Formula & Symmetry & System & Method & Remark & Result \\
\hline
Zr2NiS4 & Cm & -4.5% uniaxial strain along [010] & PBEsol+DMFT & - & largest long-lived d-shell local moment in the paramagnetic state 0.020 Bohr magnetons; max. d-shell μ$_{inst}$ 1.008 Bohr magnetons; mass enhancement factor 1.209 \\
hexagonal InFeO3 & P63/mmc & at 9 GPa & PBEsol+DMFT & not the ground state & largest long-lived d-shell local moment in the paramagnetic state 4.653 Bohr magnetons; max. d-shell μ$_{inst}$ 4.684 Bohr magnetons \\
Ni$_{2}$InSb & P$\bar{6}$m2 & - & PBEsol+DMFT & - & largest long-lived d-shell local moment in the paramagnetic state 0.066 Bohr magnetons; max. d-shell μ$_{inst}$ 0.975 Bohr magnetons; mass enhancement factor 1.258 \\
HfFe$_{2}$Al & P4/mmm & neutral vacancy on the Hf sublattice, calculated in a cell of 32 atoms & PBEsol+DMFT & - & largest long-lived d-shell local moment in the paramagnetic state 1.215 Bohr magnetons; max. d-shell μ$_{inst}$ 2.072 Bohr magnetons \\
Zr2Mo2CN3 & Imm2 & -0.5% uniaxial strain along [010] & PBEsol+DMFT & - & largest long-lived d-shell local moment in the paramagnetic state 0.218 Bohr magnetons; max. d-shell μ$_{inst}$ 1.721 Bohr magnetons; mass enhancement factor 1.189 \\
Ca$_{2}$IrRhGa & C2 & - & PBEsol+DMFT & - & largest long-lived d-shell local moment in the paramagnetic state 0.034 Bohr magnetons; max. d-shell μ$_{inst}$ 1.061 Bohr magnetons; mass enhancement factor 1.036 \\
Ti$_{2}$Li & I4/mmm & - & PBEsol+DMFT & - & largest long-lived d-shell local moment in the paramagnetic state 0.103 Bohr magnetons; max. d-shell μ$_{inst}$ 1.694 Bohr magnetons; mass enhancement factor 1.154 \\
Fe2Zn2OSe3 & C222 & - & PBEsol+DMFT & - & largest long-lived d-shell local moment in the paramagnetic state 2.720 Bohr magnetons; max. d-shell μ$_{inst}$ 2.898 Bohr magnetons \\
Ni$_{3}$Fe$_{2}$Pt & P1 & - & PBEsol+DMFT & - & largest long-lived d-shell local moment in the paramagnetic state 2.451 Bohr magnetons; max. d-shell μ$_{inst}$ 2.719 Bohr magnetons \\
Sc$_{3}$Co & P6$_{3}$/mmc & - & PBEsol+DMFT & - & largest long-lived d-shell local moment in the paramagnetic state 0.176 Bohr magnetons; max. d-shell μ$_{inst}$ 1.485 Bohr magnetons; mass enhancement factor 1.100 \\
Mn$_{3}$CuAl$_{4}$ & P4/mmm & neutral Mn-on-Cu antisite defect, calculated in a cell of 32 atoms & PBEsol+DMFT & - & largest long-lived d-shell local moment in the paramagnetic state 2.603 Bohr magnetons; max. d-shell μ$_{inst}$ 2.983 Bohr magnetons \\
SrCuSe$_{2}$ & Cmcm & (001) plane strained biaxially by +1.2% & PBEsol+DMFT & - & largest long-lived d-shell local moment in the paramagnetic state 0.009 Bohr magnetons; max. d-shell μ$_{inst}$ 0.423 Bohr magnetons; mass enhancement factor 1.006 \\
Co5Si & Cmmm & on the lattice of Co5Ge & PBEsol+DMFT & - & largest long-lived d-shell local moment in the paramagnetic state 0.561 Bohr magnetons; max. d-shell μ$_{inst}$ 1.540 Bohr magnetons; mass enhancement factor 1.891 \\
BaNi$_{3}$Li$_{2}$ & P6/mmm & lattice parameters set to BaNi$_{3}$Zn$_{2}$ values & PBEsol+DMFT & - & largest long-lived d-shell local moment in the paramagnetic state 0.106 Bohr magnetons; max. d-shell μ$_{inst}$ 0.910 Bohr magnetons; mass enhancement factor 1.512 \\
NiPt$_{3}$Al & Cm & - & PBEsol+DMFT & - & largest long-lived d-shell local moment in the paramagnetic state 0.284 Bohr magnetons; max. d-shell μ$_{inst}$ 1.038 Bohr magnetons; mass enhancement factor 1.387 \\
vanadium monosulfide (VS) & P$\bar{6}$m2 & - & PBEsol+DMFT & - & largest long-lived d-shell local moment in the paramagnetic state 0.303 Bohr magnetons; max. d-shell μ$_{inst}$ 1.905 Bohr magnetons; mass enhancement factor 1.344 \\
ZrTiSn$_{2}$Se$_{2}$ & P4mm & - & PBEsol+DMFT & - & largest long-lived d-shell local moment in the paramagnetic state 0.310 Bohr magnetons; max. d-shell μ$_{inst}$ 1.628 Bohr magnetons; mass enhancement factor 1.220 \\
KRuTeO$_{6}$ & P312 & neutral native K interstitial, calculated in a cell of 27 atoms & PBEsol+DMFT & not the ground state & largest long-lived d-shell local moment in the paramagnetic state 2.350 Bohr magnetons; max. d-shell μ$_{inst}$ 2.670 Bohr magnetons \\
Ti$_{4}$AlGeN$_{2}$ & P$\bar{6}$m2 & - & PBEsol+DMFT & - & largest long-lived d-shell local moment in the paramagnetic state 0.070 Bohr magnetons; max. d-shell μ$_{inst}$ 1.560 Bohr magnetons; mass enhancement factor 1.167 \\
Mn3Co4Pd & P-4m2 & - & PBEsol+DMFT & - & largest long-lived d-shell local moment in the paramagnetic state 3.678 Bohr magnetons; max. d-shell μ$_{inst}$ 3.809 Bohr magnetons \\
TiCo$_{5}$Ni$_{4}$ & P4/mmm & - & PBEsol+DMFT & - & largest long-lived d-shell local moment in the paramagnetic state 1.355 Bohr magnetons; max. d-shell μ$_{inst}$ 1.753 Bohr magnetons; mass enhancement factor 3.313 \\
TiMnFe2Ir2Al2 & P-4m2 & neutral Ti vacancy, 32-atom cell & PBEsol+DMFT & - & largest long-lived d-shell local moment in the paramagnetic state 3.358 Bohr magnetons; max. d-shell μ$_{inst}$ 3.570 Bohr magnetons \\
NiWO4 & P2/c & +1.5% biaxial strain in the (010) plane, other dimensions held & PBEsol+DMFT & not the ground state & largest long-lived d-shell local moment in the paramagnetic state 1.866 Bohr magnetons; max. d-shell μ$_{inst}$ 1.906 Bohr magnetons \\
B2 cobalt aluminide & Pm$\bar{3}$m & substitutional Ti on the Co site, 1 of 16 replaced & PBEsol+DMFT & - & largest long-lived d-shell local moment in the paramagnetic state 0.336 Bohr magnetons; max. d-shell μ$_{inst}$ 1.643 Bohr magnetons \\
VAu3 & I4/mmm & - & PBEsol+DMFT & not the ground state & largest long-lived d-shell local moment in the paramagnetic state 3.048 Bohr magnetons; max. d-shell μ$_{inst}$ 3.281 Bohr magnetons \\
Fe$_{5}$Ge$_{3}$ & C2/c & - & PBEsol+DMFT & - & largest long-lived d-shell local moment in the paramagnetic state 1.792 Bohr magnetons; max. d-shell μ$_{inst}$ 2.295 Bohr magnetons \\
Zr$_{4}$VC$_{2}$N$_{3}$ & Imm2 & neutral vacancy on the Zr sublattice (site 4 of 4), calculated in a cell of 30 atoms & PBEsol+DMFT & - & largest long-lived d-shell local moment in the paramagnetic state 0.370 Bohr magnetons; max. d-shell μ$_{inst}$ 1.811 Bohr magnetons \\
TiTa$_{3}$Si$_{2}$ & Fmm2 & (001) plane strained biaxially by +0.5% & PBEsol+DMFT & - & largest long-lived d-shell local moment in the paramagnetic state 0.112 Bohr magnetons; max. d-shell μ$_{inst}$ 1.610 Bohr magnetons; mass enhancement factor 1.044 \\
FeCo5Ga2 & I4/mmm & - & PBEsol+DMFT & - & largest long-lived d-shell local moment in the paramagnetic state 2.519 Bohr magnetons; max. d-shell μ$_{inst}$ 2.752 Bohr magnetons \\
RhCo5Pt2 & I4/mmm & neutral Rh vacancy, 32-atom cell & PBEsol+DMFT & - & largest long-lived d-shell local moment in the paramagnetic state 1.413 Bohr magnetons; max. d-shell μ$_{inst}$ 1.835 Bohr magnetons \\